When Hf₆CoSe₂ [P6̄2m, no. 189] (+0.8% axial strain in the [11̄00] direction) is calculated with r2SCAN, the average Poisson strain is -0.230 %.
We ran r2SCAN on TiMoTaC₃ [P3m1, no. 156] (-3% axial strain in the [0001] direction) and found that its average Poisson strain is 0.822 %.
When rutile VO2 [P42/mnm] (+2.4% uniaxial strain along [110]) is calculated with r2SCAN, the average Poisson strain is -0.300 %.
We ran HSE06+D3 on Bi₄As₂Se₃ [P3̄m1, no. 164] (-2% axial strain in the [11̄00] direction) and found that its average Poisson strain is 0.617 %.
We ran r2SCAN on SrCoPdO6 [P-31m] (+2% uniaxial strain along [0001]) and found that its average Poisson strain is -0.457 %.
When CaZnOS [P63mc] (-1.5% uniaxial strain along [11-20]) is calculated with r2SCAN, the average Poisson strain is 0.467 %.
We ran r2SCAN on NbAu₄ [I4/m, no. 87] (-0.8% axial strain in the [001] direction) and found that its average Poisson strain is 0.335 %.
When AlB₂ [P6/mmm, no. 191] (-1% axial strain in the [0001] direction) is calculated with r2SCAN, the average Poisson strain is -0.045 %.
We ran r2SCAN+D3(BJ) on ZrSHCl [R3m, no. 160] (-2.4% axial strain in the [11̄00] direction) and found that its average Poisson strain is 0.500 %.
When Sr₂AsI [R3̄m, no. 166] (+1.5% axial strain in the [11̄00] direction) is calculated with HSE06, the average Poisson strain is -0.365 %.
We ran r2SCAN on Co3Si [P63/mmc] (+1% uniaxial strain along [0001]) and found that its average Poisson strain is -0.223 %.
We ran r2SCAN on ordered BaZnGe₀.₅Sn₀.₅ [P6̄m2, no. 187] (+3% axial strain in the [0001] direction) and found that its average Poisson strain is -0.481 %.
We ran r2SCAN on Sc₂O₂S [P3̄m1, no. 164] (-4.5% axial strain in the [0001] direction) and found that its average Poisson strain is 1.365 %.